Q: What does r²SCAN give for hexagonal diamond silicon (P6_3/mmc, no. 194) (sheared by +4.5% between the [1-100] and [0001] axes)?
A: The computed lowest direct bandgap is 1.276 eV.
Measurements on unstrained Si (phase not stated) find a smallest direct gap of 3.4 eV (4 K).

Task: estimate the HSE result for CsAg2InCl6 (R3, no. 146).
Answer: computed direct gap Eg^dir 3.15 eV and computed band gap with SOC 3.02 eV